Calculated properties

Compound & Symmetry & Functional & R(450 nm) [%] & R(550 nm) [%] & R(633 nm) [%] & R(650 nm) [%] \\
\hline
BaNi$_2$Si$_2$ & Cmcm & r2SCAN & 42 & 46 & 49 & 49 \\
Pd$_9$BiSb$_2$ & P4/mmm & r2SCAN & 62 & 64 & 66 & 66 \\
ZrCo2RuB & P4/mmm & r2SCAN & 55 & 54 & 51 & 51 \\
NbS (niobium(II) sulfide) & Cm & r2SCAN & 48 & 49 & 51 & 51 \\